DFT results

Hf2Zn3 (space group I4/mmm) by DFT (r2SCAN) -> resistivity at 300 K of a square wire 8 nm wide in r2SCAN 28.1 μΩ cm
MgRu2Ir3 (space group P4mm) by DFT (r2SCAN) -> resistivity at 300 K of a square wire 8 nm wide in r2SCAN 17.0 μΩ cm